Calculated properties

| formula | symmetry | system | theory | cutoff frequency for 50% of the phonon heat transport [cm-1] | cutoff frequency for 90% of the phonon heat transport [cm-1] |
|---|---|---|---|---|---|
| Sr2PtSnO6 | P2_1/c | at 600 K | DFT (r2SCAN) | 61 | 400 |
| α-NaAlO2 | - | at 300 K | DFT (r2SCAN) | 194 | 404 |
| Sm3GaO6 | Cmc2_1 | at 300 K | DFT (r2SCAN) | 51 | 136 |
| ZnAl2SiO6 | C2/c | at 600 K | DFT (r2SCAN) | 61 | 400 |
| HfFeRhAl | F-43m | at 300 K | DFT (r2SCAN) | 67 | 137 |
| Gd3WO6(BO3) | P6_3 | at 300 K | DFT (r2SCAN) | 46 | 131 |
| CuAu-I InAlAs2 | - | at 600 K | r2SCAN+rVV10 | 48 | 108 |
| Cd2P3Cl | C2/c | at 300 K | DFT (r2SCAN) | 34 | 156 |